At the PBEsol+SOC level, Pr2Cu2GeSn (#187) (remark: another spin order may be lower) shows a M_tot per f.u. of 4.11 μ_B.

According to PBEsol, YbKSiS4 (#4) has a net moment of 0.87 μB/formula unit.